DFT results

tetragonal MgZnSi2N4 (I-4) | GGA-PBEsol | unit cell volume: 166.7 Å³ | number of atoms in the cell: 16
hexagonal SnTe (P63/mmc) | r2SCAN meta-GGA | unit cell volume (4 atoms): 131.5 Å³